Computed values

| Compound | Symmetry | Theory | Debye characteristic temperature from elastic data [K] |
|---|---|---|---|
| RbNaCdSe2 | I-4m2 | PBEsol | 162.1 |